DFT results

With HSE06, we obtain for BiAs$_3$O$_6$ (space group P2$_1$, monoclinic) a mean atomic volume of 18.1 Å³/atom.
Calculations on K$_2$VI$_5$ (space group C2, monoclinic) with r2SCAN+U+rVV10 yield a mean atomic volume of 45.3 Å³/atom.